When HgMoN2 (P63mc) is calculated with r2SCANh, the net magnetization is 0.00 Bohr magnetons per atom. We ran r2SCAN+U on Co2Si(P2O7)2 (C2/c) and found that its net magnetization is 0.00 Bohr magnetons per atom.